Computed values

Task: estimate the r2SCAN result for cubic antiperovskite Ca3SiO.
Answer: energy offset between the first and second valence bands 0.00 eV

Q: What does r2SCAN+rVV10 give for Ba2SeS (No. 166)?
A: The energy offset between the first and second valence bands is 0.00 eV.

Q: What does r2SCAN+rVV10 give for Ba14Sn3As12 (R3)?
A: The energy offset between the first and second valence bands is 0.00 eV.

Q: What does r2SCAN+rVV10 give for Sr2Te2S5 (P-1)?
A: The energy offset between the first and second valence bands is 0.84 eV.

Task: estimate the r2SCAN result for Ag3Ga2AlSe6 (No. 82).
Answer: energy offset between the first and second valence bands 0.10 eV

Task: estimate the r2SCAN result for RbInSnF6 (No. 149).
Answer: energy offset between the first and second valence bands 2.78 eV

Task: estimate the r2SCAN result for CaHf(PO4)2 (No. 164).
Answer: energy offset between the first and second valence bands 0.00 eV

Q: What does r2SCAN+rVV10 give for RbSrVS4 (P21/m)?
A: The energy offset between the first and second valence bands is 0.05 eV.

Q: What does r2SCAN give for Rb2SiP4O13 (No. 2)?
A: The energy offset between the first and second valence bands is 0.00 eV.

Q: What does r2SCAN give for Cs2ThF6 (No. 71)?
A: The energy offset between the first and second valence bands is 0.01 eV.

Task: estimate the r2SCAN result for BaTi2TeO8 (No. 12).
Answer: energy offset between the first and second valence bands 0.16 eV

Task: estimate the r2SCAN result for Na2PtC2 (No. 164).
Answer: energy offset between the first and second valence bands 0.00 eV

Q: What does r2SCAN give for LiTaO3 (lithium tantalate) (No. 2)?
A: The energy offset between the first and second valence bands is 0.11 eV.

Task: estimate the r2SCAN+rVV10 result for C13H20Cl2N2Ru (Cc).
Answer: energy offset between the first and second valence bands 0.00 eV

Q: What does r2SCAN give for Sc2Mo3O12 (scandium molybdate) (No. 60)?
A: The energy offset between the first and second valence bands is 0.00 eV.

Task: estimate the r2SCAN+rVV10 result for Na2Sr3Cl8 (C2/m).
Answer: energy offset between the first and second valence bands 0.01 eV

Task: estimate the r2SCAN result for KLi2ScCl6 (No. 146).
Answer: energy offset between the first and second valence bands 0.00 eV

Task: estimate the r2SCAN result for Li3Y3HfS8 (R-3m).
Answer: energy offset between the first and second valence bands 0.05 eV

Q: What does r2SCAN+rVV10 give for SrCaCe2As4 (No. 10)?
A: The energy offset between the first and second valence bands is 0.00 eV.

Task: estimate the r2SCAN result for NaMgAs (P4/nmm).
Answer: energy offset between the first and second valence bands 0.00 eV

Q: What does r2SCAN+rVV10 give for C16H12FNO5S (No. 2)?
A: The energy offset between the first and second valence bands is 0.08 eV.

Q: What does r2SCAN+rVV10 give for RbNa3Au2Sb2 (Pm)?
A: The energy offset between the first and second valence bands is 0.03 eV.

Task: estimate the r2SCAN+rVV10 result for Na2In3GaBr6 (No. 12).
Answer: energy offset between the first and second valence bands 0.72 eV

Task: estimate the r2SCAN result for K3ErSi2O7 (No. 193).
Answer: energy offset between the first and second valence bands 0.00 eV